Simulation summary

When Sr2PdIn8 [P4/mmm] is calculated with r2SCAN meta-GGA, the E_above_hull is 62 meV per atom, the E<sub>coh</sub> per atom is 2.87 eV atom⁻¹, the D(E<sub>F</sub>) is 0.40 per eV per atom, the bare Sommerfeld coefficient is 10.2 mJ/(mol K²) and the calculated density is 6.95 g/cm3. When monoclinic PdTeI<sub>2</sub> [P2<sub>1</sub>/m, #11] (+1.5% shear, axes [100] and [010]) is calculated with PBEsol+DMFT, the electronic specific heat coefficient C<sub>el</sub>/T is 0.624 mJ/(mol K²). We ran r2SCAN meta-GGA on monoclinic ordered ScMg<sub>1.5</sub>Zn<sub>1.5</sub> [Pm, #6] and found that its E_above_hull is 70 meV per atom, its E<sub>coh</sub> per atom is 2.40 eV atom⁻¹, its D(E<sub>F</sub>) is 0.46 per eV per atom, its bare Sommerfeld coefficient is 4.36 mJ/(mol K²) and its calculated density is 3.94 g/cm3. When CaZn2Ga [Amm2] is calculated with r2SCAN meta-GGA, the E_above_hull is 44 meV per atom, the E<sub>coh</sub> per atom is 2.33 eV atom⁻¹, the D(E<sub>F</sub>) is 0.32 per eV per atom, the bare Sommerfeld coefficient is 2.96 mJ/(mol K²) and the calculated density is 5.29 g/cm3. When YFe2Si2B [P4/mmm] is calculated with r2SCAN meta-GGA, the E_above_hull is 80 meV per atom, the E<sub>coh</sub> per atom is 5.29 eV atom⁻¹, the D(E<sub>F</sub>) is 0.36 per eV per atom, the bare Sommerfeld coefficient is 5.04 mJ/(mol K²) and the calculated density is 5.49 g/cm3. When hexagonal SrMnGe<sub>3</sub> [P6<sub>3</sub>/mmc, #194] is calculated with r2SCAN meta-GGA, the E_above_hull is 93 meV per atom, the E<sub>coh</sub> per atom is 3.67 eV atom⁻¹, the D(E<sub>F</sub>) is 0.28 per eV per atom, the bare Sommerfeld coefficient is 3.35 mJ/(mol K²) and the calculated density is 6.04 g/cm3. We ran r2SCAN meta-GGA on tetragonal SrZr<sub>2</sub>Pt<sub>2</sub> [I4/mmm, #139] and found that its E_above_hull is 69 meV per atom, its E<sub>coh</sub> per atom is 5.81 eV atom⁻¹, its D(E<sub>F</sub>) is 0.52 per eV per atom, its bare Sommerfeld coefficient is 6.10 mJ/(mol K²), its calculated density is 9.21 g/cm3 and its E<sub>form</sub> (SOC) is -0.896 eV atom⁻¹. When tetragonal Sr<sub>2</sub>PtCuN [P4/mmm, #123] is calculated with r2SCAN meta-GGA, the E_above_hull is 84 meV per atom, the E<sub>coh</sub> per atom is 4.20 eV atom⁻¹, the D(E<sub>F</sub>) is 0.21 per eV per atom, the bare Sommerfeld coefficient is 2.45 mJ/(mol K²), the calculated density is 7.26 g/cm3 and the E<sub>form</sub> (SOC) is -0.570 eV atom⁻¹. When tetragonal La<sub>2</sub>Co<sub>3</sub>RuGe<sub>4</sub> [P-4m2, #115] is calculated with PBEsol+DMFT, the electronic specific heat coefficient C<sub>el</sub>/T is 41.35 mJ/(mol K²). We ran PBEsol+DMFT on tetragonal HfNi<sub>4</sub>S<sub>4</sub> [I-42m, #121] ((110) biaxial strain, ε<sub>∥</sub> = +1%, ε<sub>⊥</sub> = 0) and found that its electronic specific heat coefficient C<sub>el</sub>/T is 94.68 mJ/(mol K²). When monoclinic Pt<sub>2</sub>Au<sub>2</sub>Zn<sub>3</sub> [C2/m, #12] is calculated with r2SCAN meta-GGA, the E_above_hull is 99 meV per atom, the E<sub>coh</sub> per atom is 3.57 eV atom⁻¹, the D(E<sub>F</sub>) is 0.25 per eV per atom, the bare Sommerfeld coefficient is 4.06 mJ/(mol K²), the calculated density is 14.44 g/cm3 and the E<sub>form</sub> (SOC) is -0.325 eV atom⁻¹. When tetragonal CaTi<sub>4</sub>O<sub>9</sub> [P4/n, #85] is calculated with r2SCAN meta-GGA, the vibrational contribution to the entropy at 50 K is 11 J/(mol K), the vibrational contribution to the entropy at 100 K is 52 J/(mol K), the vibrational contribution to the entropy at 200 K is 154 J/(mol K), the vibrational contribution to the entropy at 298 K is 245 J/(mol K), the vibrational contribution to the entropy at 600 K is 449 J/(mol K) and the vibrational contribution to the entropy at 1000 K is 617 J/(mol K).